DFT results

GGA-PBEsol predicts that orthorhombic ordered In0.25Al0.75P0.25As0.75 in Pmm2 (at 4 GPa) (remark: doubtful) has an ε∞ (isotropic average) of 9.807 and a polarization-averaged long-wavelength refractive index of 3.132.

r²SCAN with HSE06 band edges predicts that carbon at the oxygen position (C_O) in cubic bismuth platinate in Fd-3m (site 48f at 0.42 0.12 0.12) (remark: further charges may be stable) has a ZPL position for hole capture by a center of charge -1 of 1.21 eV, a reorganisation energy λ for hole capture by a centre of charge -1 of 0.23 eV, an average phonon energy for hole capture in charge state -1 of 45 meV, a lower bound on the Huang–Rhys factor S for hole capture in charge state -1 of 5.1, a classical barrier ΔEb for non-radiative hole capture in the -1 charge state of 1.05 eV and a peak emission energy Eem for hole capture at charge -1 (if radiative) of 0.98 eV.

r²SCAN+U+rVV10 predicts that K5CrCl8 in Cmmm has an energy above the convex hull of 51 meV per atom and a mass per unit volume of 1.93 g/cm³.

r²SCAN+rVV10 gives orpiment (arsenious sulfide) in P21/c an axial strain εa (%) at a volume strain of 1% of 0.55, a Δb/b (%) per 1% ΔV/V of 0.48 and a percent expansion of the c axis for 1% volume expansion of 0.04.

rVV10 predicts that trigonal HfZrMoTe6 in P3m1 has a lowest zone-center optical phonon frequency (negative if imaginary) of 21.34 cm^-1.

r²SCAN gives tetragonal Ba2Al7Si in P-4m2 an absorption cross section per unit volume of a small sphere in water from 400 to 700 nm of 10 μm²/μm³ and an absorption cross section per unit volume of a small sphere in water from 700 to 1350 nm of 4.4 μm²/μm³.

r²SCAN+rVV10 gives hexagonal SrCuSb in P-6m2 a magnitude of e²qQ/h at the Cu site of 44.7 MHz, a highest-frequency Cu NQR line of 22.4 MHz, a Vzz(Sb) of -6.14 ×10²¹ V/m², a Sb quadrupolar asymmetry parameter ηQ of 0.00, a magnitude of e²qQ/h at the Sb site of 80.6 MHz and a highest-frequency Sb NQR line of 24.2 MHz.

r²SCAN+rVV10 predicts that monoclinic Tl2Pa3Se8 in C2/m has a thallium 6s occupation number per atom of 1.9, a thallium 6s band centre (filled states only, valence band top at zero) of -5.10 eV, a thallium 6p occupation number per atom of 0.9, a protactinium 6d occupation number per atom of 2.6, a protactinium 5f occupation number per atom of 1.6 and a protactinium 5f band centre (filled states only, valence band top at zero) of -1.94 eV.